First-principles data

Sn7SiC4Ge4 in Cm | PET-MAD-S 1.6 (machine-learned potential) | volume of the conventional unit cell (32 atoms): 664.3 Å³
W₂V₂S₅Te₃ in Cm | r²SCAN+D3(BJ) | volume of the conventional unit cell: 486.2 Å³ | number of atoms in the cell: 24 | volume per atom: 20.26 Å³
Ti₃O₃N₂ in Cmcm | r2SCAN meta-GGA | volume of the conventional unit cell: 365.4 Å³ | number of atoms in the cell: 32
RuNi3Cu4 in Cmm2 | HSE06 hybrid DFT (remark: doubtful) | volume of the conventional unit cell: 194.8 Å³ | number of formula units Z: 2
YMn2B2 in I4/mmm | r2SCAN meta-GGA (remark: doubtful) | volume of the conventional unit cell (Z = 2): 128.6 Å³
B₇N₅P₂ in I4̄m2 | PET-MAD-S 1.6 (machine-learned potential) | volume of the conventional unit cell (28 atoms): 204.2 Å³
TiBeGe in Pnma | r2SCAN meta-GGA | volume of the conventional unit cell: 156.2 Å³ | number of atoms in the cell: 12 | volume per atom: 13.02 Å³
YScAl₂O₆ in R3 | DFT-LDA | volume of the conventional unit cell (hexagonal axes, 30 atoms): 307.0 Å³ | volume per atom: 10.23 Å³
BaCo₂Sn₂ in I4/mmm | PET-OMat-S (machine-learned potential) | volume of the conventional unit cell (Z = 2): 233.6 Å³
Ta₃Fe₃C in Fd3̄m | r2SCAN meta-GGA | volume of the conventional unit cell (112 atoms): 1494 Å³
Zr₃NbTe₈ in R3̄m | rVV10 | volume of the conventional unit cell (hexagonal axes): 1126 Å³ | number of formula units Z: 3
TiV₂W in Fm3̄m | r2SCAN meta-GGA | volume of the conventional unit cell: 240.0 Å³ | number of atoms in the cell: 16 | volume per atom: 15.00 Å³
BaAlO₂(O₂) in P3̄m1 | r2SCAN meta-GGA | volume of the conventional unit cell: 215.1 Å³ | number of atoms in the cell: 18
MoRu in P6̄m2 | DFT (PBE) | volume of the conventional unit cell: 29.59 Å³ | number of formula units Z: 1
Ti4Pt4In2BiSb in I-4 | PET-MAD-S 1.6+D3(BJ) (machine-learned potential) | volume of the conventional unit cell: 475.2 Å³ | number of formula units Z: 2
LaScPt2Ge2 in P-3m1 | HSE06 hybrid DFT | volume of the conventional unit cell: 118.8 Å³ | number of atoms in the cell: 6
SnHgS2 in P-3m1 | B1WC | volume of the conventional unit cell (Z = 1): 101.2 Å³ | volume per atom: 25.29 Å³
InSnCl₃ in Cmcm | r²SCAN+rVV10 | volume of the conventional unit cell: 577.0 Å³ | number of formula units Z: 4 | volume per atom: 28.85 Å³
chernovite-(Y) (yttrium arsenate) | r2SCAN meta-GGA | volume of the conventional unit cell: 314.9 Å³ | number of atoms in the cell: 24
CaHP in Pnma | r²SCAN+D4 | volume of the conventional unit cell (12 atoms): 210.6 Å³
Ca2LuTaO6 in P21/c | r²SCAN+rVV10 | volume of the conventional unit cell: 253.4 Å³ | number of atoms in the cell: 20
Li₂NdReN₄ in Pmn2₁ | r2SCAN meta-GGA | volume of the conventional unit cell (16 atoms): 203.2 Å³
rubidium auride in Pm3̄m | r2SCAN meta-GGA | volume of the conventional unit cell (2 atoms): 68.76 Å³
Ag₂InAlSSe₃ in P1 | r2SCAN meta-GGA | volume of the conventional unit cell: 202.4 Å³ | number of formula units Z: 1 | volume per atom: 25.30 Å³
Ba₂NiPtO₆ in P3̄m1 | r²SCAN+U | volume of the conventional unit cell: 143.1 Å³ | number of atoms in the cell: 10 | volume per atom: 14.31 Å³
ScCoNi₃As₄ in R3m | r²SCAN+rVV10 | volume of the conventional unit cell (hexagonal axes, 189 atoms): 2835 Å³ | volume per atom: 15.00 Å³
Cs₂ZnSnTe₄ in C2/c | r²SCAN+rVV10 | volume of the conventional unit cell (Z = 8): 2611 Å³ | volume per atom: 40.80 Å³
SnGeS₄ in P4̄2c | r2SCAN meta-GGA | volume of the conventional unit cell: 305.2 Å³ | number of formula units Z: 2
URh₂Si₂ in I4/mmm | rVV10 | volume of the conventional unit cell: 166.9 Å³ | number of formula units Z: 2
BaIr₂Cu in R3m | r2SCAN meta-GGA | volume of the conventional unit cell (hexagonal axes): 275.2 Å³ | number of formula units Z: 3
marcasite-type ruthenium diarsenide | r²SCAN-L | volume of the conventional unit cell: 103.0 Å³ | number of formula units Z: 2
Nb₃Ag₂ in I4/mmm | optB88-vdW | volume of the conventional unit cell: 179.8 Å³ | number of formula units Z: 2